## Li2CeN2 [P-3m1]
r2SCAN with spin–orbit coupling results
remark: The undoped crystal's own electrons and holes change the coefficient by 10 μV/K or more up to 10¹⁸ per cm³ at 900 K, and the second set's often at heavier doping and lower temperature too. Those values hang on the gap, and on giving electrons and holes the same relaxation time. r2SCAN usually makes a gap too narrow. HSE06 gives these bands a gap of 2.68 eV
intrinsic S at 900 K: 785 uV/K

## Sr2Cu2ZrS5 [C2/m]
r2SCAN with spin–orbit coupling results
remark: The undoped crystal's own electrons and holes change the coefficient by 10 μV/K or more up to 10¹⁸ per cm³ at 300 K, up to 10¹⁹ at 600 K and up to 10²⁰ at 900 K, and the second set's often at heavier doping and lower temperature too. Those values, of which some even have their sign reversed, hang on the gap, and on giving electrons and holes the same relaxation time. r2SCAN usually makes a gap too narrow. HSE06 gives these bands a gap of 0.91 eV
intrinsic S at 300 K: -129 uV/K
intrinsic S at 600 K: -84 uV/K
intrinsic S at 900 K: -60 uV/K

## monoclinic PbSe₃ [P2₁/m]
HSE06 with spin–orbit coupling results
intrinsic thermopower along the most conductive direction at 300 K: 594 uV/K
intrinsic thermopower along the most conductive direction at 600 K: 456 uV/K
intrinsic thermopower along the most conductive direction at 900 K: 382 uV/K
S (undoped, second-best conducting axis, 300 K): -418 uV/K
S (undoped, second-best conducting axis, 600 K): -268 uV/K
S (undoped, second-best conducting axis, 900 K): -215 uV/K

## tetragonal AlInSe₂ [I4/mcm]
HSE06 with spin–orbit coupling results
intrinsic S at 300 K: 2 uV/K
intrinsic S at 600 K: 0 uV/K
intrinsic S at 900 K: -2 uV/K

## rhombohedral GaGeS [R-3m]
r2SCAN with spin–orbit coupling results
remark: The undoped crystal's own electrons and holes change the coefficient by 10 μV/K or more up to 10¹⁸ per cm³ at 600 K and up to 10¹⁹ at 900 K, and the second set's often at heavier doping and lower temperature too. Those values, of which some even have their sign reversed, hang on the gap, and on giving electrons and holes the same relaxation time. r2SCAN usually makes a gap too narrow. HSE06 gives these bands a gap of 0.67 eV
undoped a-axis Seebeck coefficient at 300 K: 56 uV/K
undoped a-axis Seebeck coefficient at 900 K: 1 uV/K
undoped thermopower at 300 K with ∇T along c: -659 uV/K
undoped thermopower at 600 K with ∇T along c: -392 uV/K
undoped thermopower at 900 K with ∇T along c: -308 uV/K

## cubic silver niobium oxide
r2SCAN with spin–orbit coupling results
intrinsic S at 900 K: -818 uV/K

## orthorhombic CuS₂F [C222₁]
r2SCAN with spin–orbit coupling results
remark: The undoped crystal's own electrons and holes change the coefficient by 10 μV/K or more up to 10²¹ per cm³ at 300 K, up to 10²¹ at 600 K and up to 10²¹ at 900 K, and the second set's often at heavier doping and lower temperature too. Those values, of which some even have their sign reversed, hang on the overlap, and on giving electrons and holes the same relaxation time. r2SCAN can close a real gap. HSE06 gives these bands no gap
undoped thermopower at 300 K with ∇T along c: -16 uV/K
undoped thermopower at 600 K with ∇T along c: -31 uV/K
undoped thermopower at 900 K with ∇T along c: -44 uV/K

## orthorhombic SnAg₂Te₃ [Cmc2₁]
r2SCAN with spin–orbit coupling results
remark: The undoped crystal's own electrons and holes change the coefficient by 10 μV/K or more up to 10¹⁸ per cm³ at 300 K, up to 10¹⁹ at 600 K and up to 10²⁰ at 900 K, and the second set's often at heavier doping and lower temperature too. Those values, of which some even have their sign reversed, hang on the gap, and on giving electrons and holes the same relaxation time. r2SCAN usually makes a gap too narrow. HSE06 gives these bands a gap of 0.38 eV
intrinsic S at 300 K: -135 uV/K
intrinsic S at 600 K: -99 uV/K
intrinsic S at 900 K: -46 uV/K

## orthorhombic Bi₂MgSr₂ [Cmc2₁]
r2SCAN with spin–orbit coupling results
remark: The undoped crystal's own electrons and holes change the coefficient by 10 μV/K or more up to 10¹⁸ per cm³ at 600 K and up to 10¹⁹ at 900 K, and the second set's often at heavier doping and lower temperature too. Those values hang on the gap, and on giving electrons and holes the same relaxation time. r2SCAN usually makes a gap too narrow. HSE06 gives these bands a gap of 0.47 eV
undoped thermopower at 300 K with ∇T along c: 238 uV/K
undoped thermopower at 600 K with ∇T along c: 49 uV/K
undoped thermopower at 900 K with ∇T along c: 17 uV/K

## GaAlSb2 [P-4m2]
r2SCAN with spin–orbit coupling results
remark: The undoped crystal's own electrons and holes change the coefficient by 10 μV/K or more up to 10¹⁸ per cm³ at 600 K and up to 10¹⁹ at 900 K, and the second set's often at heavier doping and lower temperature too. Those values hang on the gap, and on giving electrons and holes the same relaxation time. r2SCAN usually makes a gap too narrow. HSE06 gives these bands a gap of 0.86 eV
intrinsic S at 300 K: -414 uV/K
intrinsic S at 600 K: -221 uV/K
intrinsic S at 900 K: -159 uV/K

## CrW3O12 [P1]
r2SCAN with spin–orbit coupling results
intrinsic S at 900 K: 502 uV/K